Computed values

| formula | symmetry | case | method | lattice thermal conductivity within one 100 nm grain (a) [W/(m K)] | lattice thermal conductivity within one 100 nm grain (b) [W/(m K)] | lattice thermal conductivity within one 100 nm grain (c) [W/(m K)] |
|---|---|---|---|---|---|---|
| scandium molybdenum oxide (ScMoO<sub>4</sub>) | Pbcn, #60 | for T = 300 K | r2SCAN+U | 4.4 | 5.2 | 4.7 |